Simulation summary

According to PBEsol, ordered AgIn0.5Ga0.5Te2 [I-42m, no. 121] has a VRH shear modulus G of 15.29 GPa, a modulus of elasticity (Hill average) of 41.36 GPa, an elastic constant C11 of 58.97 GPa, an elastic constant C12 of 40.30 GPa, an elastic constant C13 of 40.72 GPa and an elastic constant C33 of 60.43 GPa.
According to MACE-MPA-0 (machine-learned potential), Y3PtAg2 [P4/mmm, no. 123] has a VRH shear modulus G of 30.28 GPa, a modulus of elasticity (Hill average) of 79.69 GPa, an elastic constant C11 of 110.6 GPa, an elastic constant C12 of 52.12 GPa, an elastic constant C13 of 53.38 GPa and an elastic constant C33 of 110.7 GPa.